formula; space group; system; functional; formation energy [eV/atom]
MnTi2O5; Cmcm; -; r²SCAN+U; -3.00
Fe₃As; Pm3̄m; -; r2SCAN; -0.06
TlCeS₂; R3̄m; -; r²SCAN+rVV10; -1.68
Ca₂Y₂O₅; R3̄m; -; r2SCAN; -3.52
Sr3WO6; I41/a; no spin; r²SCAN+U; -2.98
Hf₂WS₄Se₂; Cm; -; rev-vdW-DF2; -1.19
Mg₅Co; P4/mmm; -; HSE06; 0.16
CdPb₄Te₅; I4/mmm; -; PET-OMat-S (machine-learned potential); -0.37
Rb2Na3IO6; C2/m; -; r2SCAN; -1.37
NaSiTe₂; P4̄2₁c; -; PBEsol; -0.36
Zn₄OF₆; P4₂/nmc; -; r2SCAN; -2.38
Ca₃Cu₂O₅; Immm; -; r2SCAN; -2.26
Sm₃NbO₄S₃; Pna2₁; -; r2SCAN; -2.98
Ti₂VTe₆; C2/m; -; r²SCAN+rVV10; -0.71
Tl₃BiS₃; P2₁/m; -; r²SCAN+rVV10; -0.47
ordered Sb₂S₀.₅Se₂.₅; C2/m; -; PET-OMAD-S (machine-learned potential); -0.20